We ran r2SCAN+rVV10 on DyNiAl$_2$ [Cmcm] (remark: 4f moments left out) and found that its magnetic moment per formula unit is 0.00 μB.